First-principles data

formula & symmetry & method & calculated QP gap E$_{g}$ (G₀W₀, no e–h interaction) [eV] \\
\hline
Al$_{10}$MgO$_{16}$ & R3m & G0W0@r²SCAN, before the exciton & 8.17 \\